When ZnNi2O4 (I4_1/a) (T = 300 K) is calculated with r²SCAN+U, the phonon frequency below which 50% of the heat is carried is 74 1/cm and the phonon frequency below which 90% of the heat is carried is 206 1/cm. We ran r2SCAN meta-GGA on Ba3Cu2RuO9 (P-3m1) (T = 300 K) and found that its phonon frequency below which 50% of the heat is carried is 66 1/cm and its phonon frequency below which 90% of the heat is carried is 282 1/cm. We ran r2SCAN meta-GGA on Gd11Y5O24 (C2) (T = 600 K) and found that its phonon frequency below which 50% of the heat is carried is 49 1/cm and its phonon frequency below which 90% of the heat is carried is 98 1/cm. When LiH (lithium hydride) (Fm-3m) (T = 300 K) is calculated with r2SCAN meta-GGA, the phonon frequency below which 50% of the heat is carried is 207 1/cm and the phonon frequency below which 90% of the heat is carried is 355 1/cm.